Calculated properties

With r2SCAN+rVV10, we obtain for C14H12FeN2O6 (space group C2/c) a volume of the conventional unit cell (140 atoms) of 1323 Å³.
Calculations on In5Ga2Sb7 (indium gallium antimonide) (space group R3m, No. 160) with MACE-MPA-0 (machine-learned potential) yield a volume of the conventional unit cell (hexagonal axes) of 1441 Å³, a number of atoms in the cell of 42 and a volume per atom of 34.31 Å³.
Calculations on SnWO5 (tin tungsten oxide) (space group Pmc2_1, No. 26) with r2SCAN+SOC yield a volume of the conventional unit cell of 220.7 Å³ and a number of atoms in the cell of 14.
With rev-vdW-DF2, we obtain for HgC8F15 (space group P-1, No. 2) a volume of the conventional unit cell of 660.0 Å³ and a number of atoms in the cell of 48.
Calculations on chalcopyrite MgSiP2 (space group I-42d, No. 122) with hybrid DFT (HSE06) yield a volume of the conventional unit cell (Z = 4) of 331.6 Å³ and a volume per atom of 20.73 Å³.
Calculations on HLuO2 (space group Pa-3, No. 205) with LAK yield a volume of the conventional unit cell (Z = 4) of 165.6 Å³.
Calculations on MgYPtGe2 (space group I-4m2) with hybrid DFT (HSE06) yield a volume of the conventional unit cell of 186.2 Å³ and a number of atoms in the cell of 10.
Calculations on MnScBr6 (manganese scandium bromide) (space group C2/m, No. 12) with r2SCAN+U+rVV10 yield a volume of the conventional unit cell of 449.3 Å³ and a number of formula units Z of 2.
Calculations on SrTa2N4 (strontium tantalum nitride) (space group Pnma, No. 62) with hybrid DFT (HSE06) yield a volume of the conventional unit cell of 348.6 Å³ and a number of atoms in the cell of 28.
Calculations on KNa2Au3P2 (potassium sodium gold phosphide) (space group R-3m, No. 166) with vdW-DF yield a volume of the conventional unit cell (hexagonal axes) of 602.9 Å³ and a number of formula units Z of 3.
Calculations on Mg3LuCaLiN4 (space group Pm, No. 6) with DFT (r2SCAN) yield a volume of the conventional unit cell (Z = 2) of 245.0 Å³.
Calculations on KLi2AgI4 (potassium lithium silver iodide) (space group Aem2, No. 39) with hybrid DFT (HSE06) yield a volume of the conventional unit cell (32 atoms) of 1253 Å³ and a volume per atom of 39.15 Å³.
With DFT (r2SCAN), we obtain for TiMgO3 perovskite (space group Pnma, No. 62) a volume of the conventional unit cell (20 atoms) of 196.7 Å³.
With r2SCAN+rVV10, we obtain for AlSCNCl2 (space group Pm, No. 6) a volume of the conventional unit cell (Z = 1) of 121.0 Å³ and a volume per atom of 20.17 Å³.
Calculations on Ga3PBi2 (space group P3m1, No. 156) with GAM yield a volume of the conventional unit cell (6 atoms) of 185.7 Å³.
With DFT (PBEsol), we obtain for NbO2 (niobium oxide) (space group I4_1/amd, No. 141) a volume of the conventional unit cell (Z = 4) of 139.5 Å³ and a volume per atom of 11.62 Å³.
With DFT (r2SCAN), we obtain for Fe2TlS2 (space group I4/mmm) a volume of the conventional unit cell of 174.1 Å³ and a number of atoms in the cell of 10.
Calculations on Cd4S3Te (space group P3m1, No. 156) with Stillinger-Weber (force field) yield a volume of the conventional unit cell (8 atoms) of 215.0 Å³.
With DFT (r2SCAN), we obtain for CaNiSi (calcium nickel silicide) (space group C2/m, No. 12) a volume of the conventional unit cell (Z = 4) of 225.7 Å³ and a volume per atom of 18.81 Å³.
Calculations on FeHoTeO6 (space group P-31c, No. 163) with r2SCAN+U yield a volume of the conventional unit cell of 221.9 Å³ and a number of formula units Z of 2.
With DFT (r2SCAN), we obtain for intermetallic CrRu2Ir6 (space group C2/m, No. 12) a volume of the conventional unit cell (18 atoms) of 248.2 Å³.
Calculations on MoSiC2 (space group P3m1) with DFT (PBEsol) yield a volume of the conventional unit cell of 45.91 Å³ and a number of formula units Z of 1.
Calculations on SrZn4Ge3 (strontium zinc germanide) (space group P4/mmm, No. 123) with DFT (r2SCAN) yield a volume of the conventional unit cell (Z = 1) of 154.0 Å³.
With PET-OMAD-S (machine-learned potential), we obtain for AlB2-type NbB2 (space group P6/mmm, No. 191) a volume of the conventional unit cell (Z = 1) of 27.33 Å³ and a volume per atom of 9.111 Å³.
Calculations on La4N3 (lanthanum nitride) (space group Pm-3m, No. 221) with SCAN+rVV10 yield a volume of the conventional unit cell (Z = 1) of 144.5 Å³.
Calculations on Ni7SbP2 (space group I4/mmm, No. 139) with DFT (r2SCAN) yield a volume of the conventional unit cell of 240.6 Å³, a number of atoms in the cell of 20 and a volume per atom of 12.03 Å³.
With r2SCAN+U, we obtain for Y2MgVO6 (yttrium magnesium vanadium oxide) (space group P2_1/c, No. 14) a volume of the conventional unit cell (Z = 2) of 221.6 Å³ and a volume per atom of 11.08 Å³.
With hybrid DFT (HSE06), we obtain for ZrSe2 (zirconium selenide) (space group C2/m, No. 12) a volume of the conventional unit cell (12 atoms) of 256.8 Å³.
Calculations on Fe6PtNi (space group P4/mmm) with PET-OMat-S (machine-learned potential) (remark: doubtful: it relaxed to a cell whose proportions differ from the given one's by over 8%) yield a volume of the conventional unit cell (8 atoms) of 98.09 Å³ and a volume per atom of 12.26 Å³.
Calculations on HfZrSnS6 (space group R3) with r2SCAN+D3(BJ) yield a volume of the conventional unit cell (hexagonal axes, 27 atoms) of 619.1 Å³.
Calculations on HgZr4N3 (mercury zirconium nitride) (space group P6_3/mmc, No. 194) with DFT (PBEsol) yield a volume of the conventional unit cell of 228.3 Å³, a number of formula units Z of 2 and a volume per atom of 14.27 Å³.
Calculations on VSb2 (vanadium antimonide) (space group I4/mcm, No. 140) with DFT (r2SCAN) yield a volume of the conventional unit cell of 240.5 Å³ and a number of atoms in the cell of 12.